{"compound": "KBa4B3P6", "space_group": "Im-3m", "method": "r²SCAN", "net magnetic moment per formula unit [μB]": 0.00}
{"compound": "La2AcNpO8", "space_group": "C2/c", "method": "r²SCAN", "net magnetic moment per formula unit [μB]": 0.00}
{"compound": "GeIr2O7", "space_group": "P-421m", "method": "r2SCAN+rVV10", "remark": "the magnetic order is undecided", "net magnetic moment per formula unit [μB]": 0.04}
{"compound": "ZrSe4I", "space_group": "Cmc21", "method": "optB86b-vdW", "net magnetic moment per formula unit [μB]": 0.00}
{"compound": "Be3SiAs2Te2", "space_group": "Pmma", "method": "r2SCAN+rVV10", "net magnetic moment per formula unit [μB]": 0.00}
{"compound": "KFe11O17", "space_group": "R3m", "method": "PBE+U", "remark": "another spin order may be lower", "net magnetic moment per formula unit [μB]": 4.99}
{"compound": "Ni2RuTaO6", "space_group": "R3", "method": "LAK", "remark": "another spin order may be lower", "net magnetic moment per formula unit [μB]": 1.0}
{"compound": "melilite-type Ca2MgGe2O7", "method": "r2SCANh", "net magnetic moment per formula unit [μB]": 0.00}